First-principles data

## AgBO$_{2}$ [Cc, #9], hole-type charge carriers
HSE06+SOC results
largest ratio of power factor to scattering time at room temperature: 9.1 ×10¹⁰ W/(m K² s)
largest ratio of power factor to scattering time at 600 K: 19 ×10¹⁰ W/(m K² s)
largest ratio of power factor to scattering time at 900 K: 29 ×10¹⁰ W/(m K² s)

## Zn3BeSe4 [P-43m], holes
r²SCAN+SOC results
largest ratio of power factor to scattering time at room temperature: 7.9 ×10¹⁰ W/(m K² s)
largest ratio of power factor to scattering time at 600 K: 29 ×10¹⁰ W/(m K² s)
largest ratio of power factor to scattering time at 900 K: 59 ×10¹⁰ W/(m K² s)

## BaSiN$_{2}$ [Cmce, #64], hole-type charge carriers
HSE06+SOC results
maximum S²σ/τ at room temperature for abs(S) ≥ 100 μV/K: 13 ×10¹⁰ W/(m K² s)

## Na2Sn(C2O4)2 [C2/c], holes
HSE06+SOC results
largest ratio of power factor to scattering time at room temperature: 14 ×10¹⁰ W/(m K² s)
largest ratio of power factor to scattering time at 600 K: 16 ×10¹⁰ W/(m K² s)
largest ratio of power factor to scattering time at 900 K: 14 ×10¹⁰ W/(m K² s)

## InPSeS$_{3}$ [P1, #1], n-type carriers
HSE06+SOC results
largest ratio of power factor to scattering time at room temperature: 10 ×10¹⁰ W/(m K² s)
largest ratio of power factor to scattering time at 600 K: 29 ×10¹⁰ W/(m K² s)
largest ratio of power factor to scattering time at 900 K: 41 ×10¹⁰ W/(m K² s)

## ScSbO$_{4}$ [Cmmm, #65], n-type carriers
r²SCAN+SOC results
maximum S²σ/τ at 900 K for abs(S) ≥ 100 μV/K: 14 ×10¹⁰ W/(m K² s)

## InRhO3 [Pnma], electrons
r²SCAN+SOC results
remark: The undoped crystal's own electrons and holes change the coefficient by 10 μV/K or more up to 10¹⁹ per cm³ at 900 K, and the second set's often at heavier doping and lower temperature too. Those values hang on the gap, and on giving electrons and holes the same relaxation time. r2SCAN usually makes a gap too narrow. HSE06 gives these bands a gap of 2.17 eV
largest ratio of power factor to scattering time at room temperature: 22 ×10¹⁰ W/(m K² s)
largest ratio of power factor to scattering time at 600 K: 48 ×10¹⁰ W/(m K² s)
largest ratio of power factor to scattering time at 900 K: 68 ×10¹⁰ W/(m K² s)

## chalcopyrite CdGeP2 [I-42d], electrons
HSE06+SOC results
maximum S²σ/τ at room temperature for abs(S) ≥ 100 μV/K: 1.3 ×10¹⁰ W/(m K² s)

## tetragonal Cu2MgSiTe4 [I-42m], n-type carriers
HSE06+SOC results
maximum S²σ/τ at room temperature for abs(S) ≥ 100 μV/K: 5.3 ×10¹⁰ W/(m K² s)
maximum S²σ/τ at 600 K for abs(S) ≥ 100 μV/K: 20 ×10¹⁰ W/(m K² s)

## ThAu$_{2}$Si$_{2}$ [I4/mmm, #139], hole-type charge carriers
r²SCAN+SOC results
remark: The undoped crystal's own electrons and holes change the coefficient by 10 μV/K or more up to 10²¹ per cm³ at 300 K, up to 10²¹ at 600 K and up to 10²¹ at 900 K, and the second set's often at heavier doping and lower temperature too. Those values, of which some even have their sign reversed, hang on the overlap, and on giving electrons and holes the same relaxation time. r2SCAN can close a real gap
largest ratio of power factor to scattering time at room temperature: 0.48 ×10¹⁰ W/(m K² s)
largest ratio of power factor to scattering time at 600 K: 0.50 ×10¹⁰ W/(m K² s)
largest ratio of power factor to scattering time at 900 K: 0.27 ×10¹⁰ W/(m K² s)

## β-La$_{2}$WO$_{6}$ [P2$_{1}$2$_{1}$2$_{1}$, #19], n-type carriers
r²SCAN+SOC results
remark: The electrons are so heavy that they may hop rather than move in bands, which the calculation assumes
largest ratio of power factor to scattering time at room temperature: 2.4 ×10¹⁰ W/(m K² s)
largest ratio of power factor to scattering time at 600 K: 2.0 ×10¹⁰ W/(m K² s)
largest ratio of power factor to scattering time at 900 K: 1.8 ×10¹⁰ W/(m K² s)

## Sn$_{3}$O$_{4}$ [Pbam, #55], hole-type charge carriers
r²SCAN+SOC results
remark: The undoped crystal's own electrons and holes change the coefficient by 10 μV/K or more up to 10¹⁸ per cm³ at 900 K, and the second set's often at heavier doping and lower temperature too. Those values hang on the gap, and on giving electrons and holes the same relaxation time. r2SCAN usually makes a gap too narrow. HSE06 gives these bands a gap of 1.77 eV
largest ratio of power factor to scattering time at room temperature: 8.0 ×10¹⁰ W/(m K² s)
largest ratio of power factor to scattering time at 600 K: 19 ×10¹⁰ W/(m K² s)
largest ratio of power factor to scattering time at 900 K: 26 ×10¹⁰ W/(m K² s)